Computed values

## Mg6ZnSn [Amm2, #38]
DFT-PBEsol results
remark: doubtful: it relaxed to a cell whose proportions differ from the given one's by over 8%
cell volume: 340.8 Å³
number of formula units Z: 2

## YNiAlGa [Cmc2_1, #36]
vdW-DF3-opt2 results
unit cell volume: 275.2 Å³
number of atoms in the cell: 16

## Ba3MgAl8 [R-3m, #166]
DFT (r2SCAN) results
cell volume V (hexagonal axes, Z = 3): 883.4 Å³

## In3AlN3Sb [Cm, #8]
DFT (r2SCAN) results
unit cell volume: 283.0 Å³
number of atoms in the cell: 16

## Ca4BiTe2I [I4/mmm, #139]
PET-MAD-S 1.6 (machine-learned potential) results
cell volume V: 536.2 Å³
number of atoms in the cell: 16

## CuGa2Al2Sb3Te2 [I-4m2]
DFT (r2SCAN) results
volume of the conventional unit cell (20 atoms): 567.6 Å³

## In3B2NAs4 [R3m, #160]
DFT-PBEsol results
volume of the conventional unit cell (hexagonal axes, Z = 3): 575.9 Å³

## BaZnGe [P4/nmm, #129]
SG4 results
volume of the conventional unit cell: 152.3 Å³
number of atoms in the cell: 6

## Y2Se3 [C2/m, #12]
PET-OMat-S (machine-learned potential) results
volume of the unit cell (20 atoms): 582.7 Å³
volume per atom: 29.13 Å³

## Mg2Zn2SSeTe2 [Pm, #6]
PET-OMat-S (machine-learned potential) results
conventional cell volume: 219.6 Å³
number of atoms in the cell: 8

## Rb2UCl6 [C2/m]
r²SCAN+U results
volume of the conventional unit cell (18 atoms): 589.5 Å³

## NbVW2 [Fm-3m]
DFT (LDA) results
cell volume (16 atoms): 239.6 Å³

## Y-124 (Ba2YCu4O8)
PBE+D3 results
unit-cell volume: 403.5 Å³
number of formula units Z: 2

## V3Mn5Si16 [C2/m, #12]
DFT (r2SCAN) results
cell volume V: 563.5 Å³
number of atoms in the cell: 48
volume per atom: 11.74 Å³

## NbNi3 [Pmmn]
DFT-PBEsol results
volume of the conventional unit cell: 95.28 Å³
number of formula units Z: 2

## MgCdHgZnS4 [Pm, #6]
DFT (r2SCAN) results
cell volume: 186.2 Å³
number of atoms in the cell: 8

## K2NbO3F [I4mm, #107]
SevenNet-0 (machine-learned potential) results
volume of the unit cell (14 atoms): 225.0 Å³

## Ag3In2GaO6 [C2/m]
DFT-PBEsol results
unit cell volume (24 atoms): 327.9 Å³

## InS [Pnnm]
DFT-PBEsol results
cell volume (Z = 4): 184.7 Å³
volume per atom: 23.08 Å³

## Co4LiZnGe2 [P4/mmm, #123]
DFT (r2SCAN) results
unit cell volume (Z = 1): 89.96 Å³

## C15 TaCo2 [Fd-3m]
SevenNet-0 (machine-learned potential) results
conventional cell volume (Z = 8): 305.1 Å³

## HgSiF6 [R-3, #148]
DFT (r2SCAN) results
cell volume (hexagonal axes): 299.0 Å³
number of formula units Z: 3

## PtAl3 [C2/m]
PET-OMat-S (machine-learned potential) results
unit-cell volume: 124.5 Å³
number of formula units Z: 2

## RbKTl2Au4Te4 [C2/m, #12]
DFT-PBEsol results
cell volume V: 724.6 Å³
number of atoms in the cell: 24

## Na2Li4Ac2BiSb3 [Cm, #8]
hybrid DFT (HSE06) results
cell volume: 626.0 Å³
number of atoms in the cell: 24
volume per atom: 26.08 Å³

## Ge3As4 [I-43d, #220]
DFT-PBEsol results
cell volume V: 618.3 Å³
number of atoms in the cell: 28
volume per atom: 22.08 Å³

## HfZrCrN3 [P3m1, #156]
DFT (r2SCAN) results
unit cell volume (6 atoms): 64.97 Å³

## LaScSe3 [Pnma, #62]
HSEsol results
unit-cell volume (20 atoms): 473.6 Å³

## orthorhombic tridymite (SiO2) [C222_1, #20]
revPBE results
volume of the unit cell (24 atoms): 387.8 Å³

## BaPd4Ge12 [Im-3, #204]
DFT (r2SCAN) results
conventional cell volume (34 atoms): 663.7 Å³

## In2ScAlO6 [Cm, #8]
MACE-MPA-0 (machine-learned potential) results
unit cell volume: 243.9 Å³
number of atoms in the cell: 20

## Cu2AgIn [F-43m, #216]
DFT (r2SCAN) results
cell volume (Z = 4): 248.0 Å³
volume per atom: 15.50 Å³